Calculated properties

We ran r²SCAN on ordered YSi0.5Ge0.5 (C2/m, monoclinic) (superlattice with a 2 + 2 repeat) and found that its density is 5.212 g/cm³, its mean distance to the nearest neighbour is 2.749 Å, its lattice constant a is 10.64 Å, its lattice constant b is 4.287 Å, its lattice constant c is 7.782 Å and its β of the conventional cell is 90.05 °.
We ran r²SCAN on Cu2Mg3Sr (P6/mmm, hexagonal) and found that its density is 3.596 g/cm³, its mean distance to the nearest neighbour is 2.855 Å, its lattice constant a is 6.051 Å, its lattice constant c is 4.188 Å and its mean distance from the Cu site to its 6 nearest neighbours is 2.727 Å.
When IrFe5 (Cmmm, orthorhombic) is calculated with r²SCAN, the density is 10.6 g/cm³.
When non-crystalline HfOxNy (O:N = 69:31) is calculated with r2SCAN+rVV10 (remark: a learned potential made the glass), the density is 9.88 g/cm³.
We ran r²SCAN on CaO (F-43m) and found that its density is 2.63 g/cm³ and its cohesive energy is 5.43 eV/atom. Experimentally, CaO (Fm-3m) has a density of 3.4 g/cm³ (298 K) and a cohesive energy of 1062.5 kJ/mol (298 K, standard enthalpy of atomisation).
When Au2MgGeS4 (P-42c, tetragonal) is calculated with r²SCAN, the density is 4.35 g/cm³ and the cohesive energy is 3.58 eV/atom.
We ran r²SCAN on zinc cobaltite (Fd-3m, cubic) and found that its density is 6.27 g/cm³, its energy above competing phases is -58 meV/atom and its cohesive energy is 4.68 eV/atom.
When non-crystalline Hf0.64Zr0.24Mg0.12O1.88 is calculated with r2SCAN+rVV10 (remark: a learned potential made the glass), the density is 8.00 g/cm³.